Ba₂O₆RhSr (C2/m, #12); DFT (r2SCAN); mean onsite force constant of the barium atoms 73 N/m; mean onsite force constant of the strontium atoms 167 N/m; mean onsite force constant of the rhodium atoms 592 N/m; mean onsite force constant of the oxygen atoms 152 N/m